Cd4SnSe5 (space group I4/mmm) by hybrid DFT (HSE06) -> conventional cell volume (Z = 2) 476.0 Å³, volume per atom 23.80 Å³
CaTl3 (space group Pm-3m) by PET-OMAD-S (machine-learned potential) -> cell volume (Z = 1) 107.9 Å³, volume per atom 26.98 Å³
monoclinic Co₃GeSi₃ (space group Cm, monoclinic) by DFT (PBEsol) -> unit cell volume (Z = 2) 176.2 Å³
orthorhombic GeNi₄Y (space group Cmmm, orthorhombic) by DFT (PBEsol) -> unit cell volume (12 atoms) 162.4 Å³, volume per atom 13.53 Å³